DFT-r2SCAN gives BaPdAlGa [R3m] (remark: without LO-TO splitting) a top zone-centre optical mode of 253 1/cm.
rVV10 predicts that GaB2 [P6/mmm] (remark: without LO-TO splitting) has a top zone-centre optical mode of 793 1/cm.
DFT-HSE06 predicts that cesium cyanide [Pmmn] (remark: without LO-TO splitting) has a top zone-centre optical mode of 2172 1/cm.
DFT-PBEsol gives Ba2MgIn3 [Cm] (pressure: 1 GPa) (remark: without LO-TO splitting) a top zone-centre optical mode of 224 1/cm.
DFT-r2SCAN predicts that KPbVO4 [Pnma] (remark: has imaginary modes; without LO-TO splitting) has a top zone-centre optical mode of 899 1/cm.
DFT-HSE06 predicts that WPd3 [P63/mmc] (remark: without LO-TO splitting) has a top zone-centre optical mode of 241 1/cm.
MACE-MPA-0 (machine-learned potential) predicts that NaBaLaWO6 [F-43m] (remark: without LO-TO splitting) has a top zone-centre optical mode of 827 1/cm.
DFT-r2SCAN predicts that Ba2LaCu2NbO8 [I4/mcm] (remark: has imaginary modes; without LO-TO splitting) has a top zone-centre optical mode of 856 1/cm.